Computed values

copper technetium chloride (Cu₂TcCl₆) [R3̄, no. 148] was studied in r2SCAN+rVV10, where its n(Cu 3d) per atom summed over filled states equals 9.7, its band center ε_3d − E_VBM of occupied Cu states equals -0.72 eV, its n(Tc 4d) per atom summed over filled states equals 5.2, its band center ε_4d − E_VBM of occupied Tc states equals -3.43 eV, its n(Cl 3p) per atom summed over filled states equals 5.4 and its band center ε_3p − E_VBM of occupied Cl states equals -3.77 eV. Within r2SCAN meta-GGA, zirconium titanium hafnium oxide (Zr₂TiHfO₈) [C222, no. 21] is found to have a lowest Γ-point phonon frequency excluding acoustic modes (imaginary reported as negative) of 96.07 cm-1. potassium copper bromide (KCuBr₂) [Cmcm, no. 63] was studied in r2SCAN + spin-orbit coupling, where its spin splitting of the valence band equals 0.00 meV, its valence-band spin-splitting constant equals 0.00 eV Å, its conduction-electron spin splitting equals 0.00 meV and its spin-splitting coefficient α_CB equals 0.00 eV Å. Within r2SCAN+rVV10, chromium silicon telluride (CrSiTe₃) [R3̄, no. 148] is found to have an avg. on-site spring constant k of Cr of 131 N/m, an avg. on-site spring constant k of Si of 213 N/m and an avg. on-site spring constant k of Te of 111 N/m. Ag₂CdSnTe₂Se₂ [Fmm2, no. 42] was studied in r2SCAN+rVV10, where its shear elastic modulus equals 11.9 GPa, its Young's modulus equals 32.8 GPa, its negative ratio of transverse to axial strain equals 0.38, its mass density equals 5.89 g/cm3, its bulk modulus (K) equals 47.2 GPa and its universal elastic anisotropy index equals 0.97. Within r2SCAN with HSE06 band edges, a P-on-S substitution in yttrium sulfide (Y₂S₃) [Pnma, no. 62] (site 4c at 0.12 0.25 0.94, in the growth that favours it most) (remark: further charges may be stable) is found to have a formation energy (charge +3, Fermi level at VBM) of -1.00 eV, a formation energy (charge +2, Fermi level at VBM) of -0.20 eV, a formation energy (charge +1, Fermi level at VBM) of 0.01 eV and a formation energy (charge -1, Fermi level at VBM) of 2.39 eV. Within r2SCAN meta-GGA, the Mg-In-Sn compound Mg₂InSn₃ [Cmmm, no. 65] is found to have an electric field gradient V_zz at Mg of 0.41 ×10²¹ V/m², a Mg quadrupolar asymmetry parameter η_Q of 0.11, a magnitude of C_Q(Mg) of 1.97 MHz, a max. NQR freq. (Mg) of 0.590 MHz, an electric field gradient V_zz at In of 6.22 ×10²¹ V/m² and an In quadrupolar asymmetry parameter η_Q of 0.65. Within r2SCAN+rVV10, Ca7TeBr12 [R-3] is found to have a hull distance of 28 meV atom⁻¹, a cohesive energy of the solid of 4.02 eV atom⁻¹, a mass density of 3.36 g/cm3 and a formation enthalpy with spin-orbit coupling of -2.229 eV atom⁻¹. Within r2SCAN meta-GGA, zirconium rhodium nitride (Zr₄RhN₂) [Cmcm, no. 63] is found to have a ρλ figure of merit along the worst transport axis of 42.5 ×10⁻¹⁶ Ω m². La₂SeF₂Cl₂ [R3̄m, no. 166] (+2.4% uniaxial strain along [1-100], other dimensions held) was studied in HSE06+D3(BJ) (remark: without LO-TO splitting), where its top zone-centre optical mode equals 315 cm-1. Fm-3m LiBr(100) on F-43m CdS(100) was studied in r2SCAN+rVV10, where its work per unit area to separate the interface into two free surfaces equals 0.341 J/m^2, its shortest interatomic distance across the interface equals 2.52 Å and its interface dipole barrier equals 0.199 eV. MgHgSi2P4 [I-4] was studied in r2SCAN + spin-orbit coupling, where its intrinsic thermopower at 900 K with a scattering rate proportional to the density of states equals -964 μV K⁻¹. Within r2SCAN+rVV10, potassium silver magnesium chloride (KAgMgCl₆) [C2, no. 5] is found to have a calculated direct band gap of 0.60 eV. Within r2SCAN meta-GGA, the Cs-Au-In compound Cs₂Au₅In₈ [P3̄m1, no. 164] is found to have a compression modulus of 34 GPa. Within HSE06 hybrid DFT, lithium americium oxide (Li₈AmO₆) [R3̄, no. 148] is found to have a calculated direct band gap of 2.71 eV. Within HSE06 hybrid DFT, Ga on Y's site in amorphous Y2O3 (mean over sites) (remark: this method failed its lab check; a learned potential made the glass) is found to have a Hubbard correlation energy U_eff of the center with charge -1 of -0.93 eV. strontium tin selenide (Sr₂SnSe₃) [P3̄m1, no. 164] was studied in DFT-LDA, where its average volume per atom equals 28 Å^3/atom. Within r2SCAN+SOC, SnHfMoS6 [P3m1] (at 6 GPa) is found to have an electronic DOS in a window of about ±0.2 eV centered on the Fermi energy of 0.180 states/eV per atom. Within r2SCAN meta-GGA, the Sc-Ir-Sn compound Sc₃Ir₄Sn [R3̄m, no. 166] is found to have a calculated energy band gap of 0.0 eV. the Ni-Co-Ag compound NiCo₆Ag [P4/mmm, no. 123] was studied in MACE-MPA-0 (machine-learned potential), where its lowest Γ-point phonon frequency excluding acoustic modes (imaginary reported as negative) equals 95.02 cm-1. Within r2SCAN meta-GGA, nickel arsenide (Ni₄As) [I4/m, no. 87] is found to have an optical reflectivity R at 450 nm of 48 %, an optical reflectivity R at 550 nm of 55 %, an optical reflectivity R at 633 nm of 59 % and an optical reflectivity R at 650 nm of 60 %. manganese zirconium telluride (MnZrTe₃) [P2₁/m, no. 11] was studied in r2SCAN+rVV10, where its compression modulus equals 58 GPa. Within HSE06 hybrid DFT, Rb3RuO3 [Cmcm] is found to have a largest magnitude of the magnetisation integrated over one Ru-centred atomic sphere of 0.51 Bohr magnetons and a largest magnitude of the magnetisation integrated over one O-centred atomic sphere of 0.12 Bohr magnetons. Within r2SCAN meta-GGA, the La-Au-Ga compound LaAu₅Ga₃ [Cmcm, no. 63] is found to have an unscreened Drude plasma frequency ħω_p of 4.01 eV, a smallest principal value of unscreened ħω_p of 3.41 eV, a lowest volume plasmon energy E_p of 11.35 eV, a localized surface plasmon resonance quality factor −ε_1/ε_2 at 633 nm of 0.44, a solar absorptivity of the opaque material of 35 % and a T_lum (film thickness 10 nm) of 25 %.